Simulation summary

According to RPA@PBEsol, Ti$_2$CoCu in P4/mmm, No. 123 (remark: doubtful: it includes the strain energy of another functional's geometry) has an E$_{form}$ of -0.22 eV atom⁻¹.

According to DFT-LDA, IrCu$_2$ in P-62m, No. 189 has a mean density of states in a window of roughly ±0.2 eV centred on E$_F$ of 0.636 states/eV per atom.